{"compound": "Al2NP", "space_group": "P3m1, trigonal", "method": "PBEsol", "remark": "doubtful: the k-mesh, or the interpolation on it, may be too coarse", "basal-plane linear expansion coefficient α⊥ at 300 K [10⁻⁶/K]": 6.319, "CTE ∥ c at 300 K [10⁻⁶/K]": 1.215}